Simulation summary

WCaBa2O6 (I4/m, No. 87), nitrogen at the oxygen position (NO), 4e site at (0, 0, 0.27), most favorable growth conditions for the defect
functional: r2SCAN with HSE06 band edges
E_f(q = +3, EF = E_VBM): -2.08 eV
E_f(q = +2, EF = E_VBM): -1.46 eV
E_f(q = 0, EF = E_VBM): 2.08 eV
E_f(q = -1, EF = E_VBM): 3.87 eV

AgCaSbTe3 (P21/m, No. 11), vacancy on the silver sublattice (VAg), growth conditions giving the lowest defect formation energy
functional: r2SCAN+rVV10 with HSE06 band edges
E_f(q = 0, EF = E_VBM): 0.78 eV
E_f(q = -1, EF = E_VBM): 0.79 eV

LiPrO2 (P21/c), interstitial Li, in the growth that favours it most
functional: r2SCAN with HSE06 band edges
remark: further charges may be stable
E_f(q = +1, EF = E_VBM): -3.23 eV

SnPt2S6 (C2/m, No. 12), nitrogen at the sulfur position (NS), most favourable growth environment for this defect, position 4i, (x, y, z) = (0.33, 0, 0.9)
functional: r2SCAN+rVV10 with HSE06 band edges
E_f(q = 0, EF = E_VBM): 3.44 eV
E_f(q = -1, EF = E_VBM): 4.49 eV

CuPt2S4 (P2/m), O on S's site, site 2n at 0.24 0.5 0.78, in the growth that favours it most
functional: r2SCAN with HSE06 band edges
E_f(q = 0, EF = E_VBM): 1.40 eV

O1-NiO2 (P-3m1), O vacancy, in equilibrium with the phases into which the crystal would decompose
functional: r2SCAN+rVV10 with HSE06 band edges
E_f(q = +1, EF = E_VBM): 1.10 eV
E_f(q = 0, EF = E_VBM): 2.04 eV
E_f(q = -1, EF = E_VBM): 3.82 eV

Ag2ScInO4 (P-3m1), Sc on In's site, in equilibrium with the phases into which the crystal would decompose
functional: r2SCAN with HSE06 band edges
E_f(q = 0, EF = E_VBM): 0.15 eV

spinel MgY2Se4, iron at the magnesium position (FeMg), growth conditions giving the lowest defect formation energy
functional: r2SCAN+rVV10 with HSE06 band edges
E_f(q = +1, EF = E_VBM): -0.36 eV
E_f(q = 0, EF = E_VBM): 0.56 eV
E_f(q = -1, EF = E_VBM): 2.90 eV

RbMoO3(IO3) (Pna21), C on O's site, site 4a at 0.06 0.52 0.97, in equilibrium with the phases into which the crystal would decompose
functional: r2SCAN with HSE06 band edges
remark: further charges may be stable
E_f(q = +3, EF = E_VBM): 2.19 eV
E_f(q = +2, EF = E_VBM): 4.37 eV
E_f(q = +1, EF = E_VBM): 7.27 eV
E_f(q = 0, EF = E_VBM): 10.07 eV

SrTiO3 (P4mm), interstitial Ti, in the growth that favours it most
functional: r2SCAN with HSE06 band edges
remark: further charges may be stable; By its imaginary polar vibration the perfect crystal would distort at 0 K, and these numbers are for the undistorted form
E_f(q = +4, EF = E_VBM): -8.01 eV
E_f(q = +3, EF = E_VBM): -5.46 eV

tetradymite-type Sb2Te2Se (R-3m), Se on Te's site, in the growth that favours it most
functional: r2SCAN+rVV10 with HSE06 band edges
E_f(q = 0, EF = E_VBM): 0.05 eV

Zr2N2Se (P63/mmc, No. 194), selenium-on-nitrogen antisite defect (SeN), growth conditions giving the lowest defect formation energy
functional: r2SCAN with HSE06 band edges
E_f(q = +1, EF = E_VBM): 1.85 eV
E_f(q = 0, EF = E_VBM): 2.99 eV

ordered LiTa0.75Nb0.25O3 (R3, No. 146), vacancy on the tantalum sublattice (VTa), Wyckoff position 3a at (0, 0, 0.39), chemical potentials most favourable to the defect
functional: r2SCAN with HSE06 band edges
E_f(q = +3, EF = E_VBM): 2.08 eV
E_f(q = 0, EF = E_VBM): 6.66 eV
E_f(q = -1, EF = E_VBM): 9.08 eV
E_f(q = -2, EF = E_VBM): 11.80 eV
E_f(q = -3, EF = E_VBM): 14.50 eV
E_f(q = -4, EF = E_VBM): 16.48 eV

Bi2La4S9 (Pnma, No. 62), bismuth-on-sulfur antisite defect (BiS), 4c site at fractional coordinates (0.44, 0.25, 0.21), growth optimized for forming this defect
functional: r2SCAN+rVV10 with HSE06 band edges
remark: further charges may be stable
E_f(q = +3, EF = E_VBM): -0.25 eV
E_f(q = +2, EF = E_VBM): 0.56 eV
E_f(q = +1, EF = E_VBM): 0.99 eV
E_f(q = 0, EF = E_VBM): 2.10 eV
E_f(q = -1, EF = E_VBM): 3.17 eV

RhGeTe3 (R-3), As on Te's site, in the growth that favours it most
functional: r2SCAN+rVV10 with HSE06 band edges
E_f(q = 0, EF = E_VBM): 1.09 eV
E_f(q = -1, EF = E_VBM): 1.19 eV

AlGeO3 (P-31m), Al vacancy, in the growth that favours it most
functional: r2SCAN with HSE06 band edges
E_f(q = -2, EF = E_VBM): 11.56 eV
E_f(q = -3, EF = E_VBM): 14.52 eV

Ga5Sc3O12 (Ia-3d, No. 230), hydrogen at an interstitial site (H(i)), growth conditions giving the lowest defect formation energy
functional: r2SCAN with HSE06 band edges
E_f(q = +1, EF = E_VBM): -1.89 eV
E_f(q = -1, EF = E_VBM): 6.63 eV

SrNb2O6 (P21/c), La on Sr's site, in the growth that favours it most
functional: r2SCAN with HSE06 band edges
remark: further charges may be stable
E_f(q = +1, EF = E_VBM): -4.26 eV

AlLiK2P2 (Ibam, No. 72), magnesium at the lithium position (MgLi), growth conditions giving the lowest defect formation energy
functional: r2SCAN with HSE06 band edges
remark: further charges may be stable
E_f(q = +1, EF = E_VBM): -1.22 eV
E_f(q = 0, EF = E_VBM): 1.35 eV

Ga4GeSb2Te (I-42m), Gd on Ga's site, in the growth that favours it most
functional: r2SCAN+rVV10 with HSE06 band edges
E_f(q = +2, EF = E_VBM): 3.40 eV
E_f(q = +1, EF = E_VBM): 2.84 eV
E_f(q = 0, EF = E_VBM): 2.47 eV
E_f(q = -1, EF = E_VBM): 3.76 eV
E_f(q = -2, EF = E_VBM): 5.21 eV

rock salt PbTe (Fm-3m, No. 225), antimony at the tellurium position (SbTe), growth conditions giving the lowest defect formation energy
functional: r2SCAN+rVV10 with HSE06 band edges
E_f(q = +1, EF = E_VBM): 1.10 eV
E_f(q = 0, EF = E_VBM): 0.69 eV
E_f(q = -1, EF = E_VBM): 0.70 eV

Ga2ZnSiAs4 (I-42m, No. 121), magnesium at the gallium position (MgGa), growth conditions giving the lowest defect formation energy
functional: r2SCAN with HSE06 band edges
E_f(q = 0, EF = E_VBM): 1.04 eV
E_f(q = -1, EF = E_VBM): 1.06 eV

CuBSeS (Cc), interstitial H, in the growth that favours it most
functional: r2SCAN with HSE06 band edges
E_f(q = +1, EF = E_VBM): 1.44 eV
E_f(q = -1, EF = E_VBM): 2.83 eV

SnSrTeO6 (P312, No. 149), lithium at the strontium position (LiSr), growth conditions giving the lowest defect formation energy
functional: r2SCAN with HSE06 band edges
remark: further charges may be stable
E_f(q = +1, EF = E_VBM): 2.98 eV
E_f(q = 0, EF = E_VBM): 2.89 eV
E_f(q = -1, EF = E_VBM): 4.32 eV

SrCa5O6 (C2/m), interstitial O, in the growth that favours it most
functional: r2SCAN with HSE06 band edges
E_f(q = 0, EF = E_VBM): 1.99 eV
E_f(q = -1, EF = E_VBM): 5.37 eV
E_f(q = -2, EF = E_VBM): 8.45 eV

BaPdTeO6 (P312), Ba vacancy, in equilibrium with the phases into which the crystal would decompose
functional: r2SCAN with HSE06 band edges
E_f(q = +2, EF = E_VBM): 4.96 eV
E_f(q = -1, EF = E_VBM): 5.96 eV
E_f(q = -2, EF = E_VBM): 6.90 eV

IrAs3 (Im-3), C on As's site, in the growth that favours it most
functional: r2SCAN with HSE06 band edges
E_f(q = 0, EF = E_VBM): 3.56 eV
E_f(q = -1, EF = E_VBM): 3.56 eV

In5Ba2P5 (Pnma, No. 62), nitrogen at the phosphorus position (NP), 4c site at fractional coordinates (0.38, 0.25, 0.51), growth optimized for forming this defect
functional: r2SCAN+rVV10 with HSE06 band edges
E_f(q = 0, EF = E_VBM): 1.83 eV

TlLi5O4 (P42/nmc, No. 137), hydrogen at an interstitial site (H(i)), growth conditions giving the lowest defect formation energy
functional: r2SCAN with HSE06 band edges
remark: further charges may be stable
E_f(q = +1, EF = E_VBM): -1.51 eV
E_f(q = -1, EF = E_VBM): 4.50 eV

olivine-type Mg2SiS4, substitutional samarium impurity at the magnesium site, growth environment most conducive to this defect, lattice site 4c (0.23, 0.25, 0.49)
functional: r2SCAN with HSE06 band edges
E_f(q = +1, EF = E_VBM): -1.39 eV
E_f(q = 0, EF = E_VBM): 1.71 eV
E_f(q = -1, EF = E_VBM): 5.28 eV
E_f(q = -2, EF = E_VBM): 9.76 eV
E_f(q = -3, EF = E_VBM): 13.71 eV

LaSe2 (P21/c, No. 14), chlorine at the selenium position (ClSe), 4e site at (0.13, 0.74, 0.13), most favorable growth conditions for the defect
functional: r2SCAN+rVV10 with HSE06 band edges
remark: further charges may be stable
E_f(q = +1, EF = E_VBM): 0.40 eV
E_f(q = 0, EF = E_VBM): 1.06 eV

Mg2SnSiAs4 (I-4), O on As's site, in the growth that favours it most
functional: r2SCAN+rVV10 with HSE06 band edges
E_f(q = +1, EF = E_VBM): 1.67 eV
E_f(q = 0, EF = E_VBM): 2.18 eV
E_f(q = -1, EF = E_VBM): 3.04 eV